Simulation summary

Crystal; Symmetry; Functional; Result
NbZr₂HfO₈; P4̄m2; MACE-MPA-0 (machine-learned potential); "volume of the unit cell 136.9 Å³; number of atoms in the cell 12; volume per atom 11.41 Å³"
GeSiO₄; P321; DFT (PBE); "volume of the unit cell 207.8 Å³; number of formula units Z 2"